We ran SCAN+rVV10 on Pb2SnSiP4 (I-4) and found that its unit-cell volume is 393.5 Å³ and its number of atoms in the cell is 16.
When CoNi3Zn2Al2 (P4/mmm) is calculated with r2SCAN meta-GGA, the unit-cell volume is 92.32 Å³ and the number of atoms in the cell is 8.